{"formula": "ThSiO4", "sg": "I41/amd", "xc": "r2SCAN", "principal component of the electric field gradient at the oxygen site [×10²¹ V/m²]": 4.87, "η_Q(O)": 0.16, "abs(C_Q) for O [MHz]": 3.01, "position of the highest-frequency peak in the oxygen NQR spectrum [MHz]": 0.900}